Calculations on h-MnInO3 (space group P6_3cm) (at T = 300 K) with r2SCAN+U yield a frequency below which heat is carried (50%) of 63 cm-1 and a frequency below which heat is carried (90%) of 178 cm-1.

Calculations on the neutral N vacancy (site 4 of 5) in ordered Sc0.6In0.2Ga0.2N (space group R3m) (40 atoms/cell) with hybrid DFT (HSE06) yield a calculated widest gap near the Fermi level of 0.618 eV and a calculated gap between filled and empty levels of 0.000 eV.